DFT results

1. CuScO₂ (dopant: Ca, doping density: 10^19.3/cm³, growth: 700 °C at anion share 0.6 and Cu share 1): VASP (PBEsol with hybrid band edges) (remark: in holes, at the solubility limit) log10 of the doping limit per cm³ 17.79
2. Si_(1−x)Ge_x (x = 47%) doped with 10^19.5 cm⁻³ Ga and grown at 900 °C: VASP (PBEsol with hybrid band edges) (remark: in holes, at the solubility limit) log10 of the doping limit per cm³ 20.19
3. SnS, doped with 10^20 cm⁻³ Na, grown at 700 °C with anion share 1: HSE (33% exact exchange) defect energies in mass action (remark: in holes, at the solubility limit) log10 of the doping limit per cm³ 20.23
4. sample of ZnTe grown at 900 °C (anion share 0.1) with 10^17 P and 10^17.5 S dopant atoms per cubic centimeter: VASP (PBEsol) (remark: in holes, at the solubility limit) log10 of the doping limit per cm³ 20.31